compound, symmetry, theory, remark, result
92.5HfO2–7.5Al2O3 glass (mol%), -, r2SCAN+rVV10, a learned potential made the glass, density ρ 8.807 g/cm^3; E-modulus 154.401 GPa; average cation coordination number 6.177; average bond distance 2.078 angstrom; energy of formation from the elements -3.667 eV/atom
TlCaF5, C2/c, r2SCAN+rVV10, -, density ρ 4.74 g/cm^3; energy above the convex hull of competing phases 90 meV per atom; cohesive energy (E_coh) 4.21 eV/atom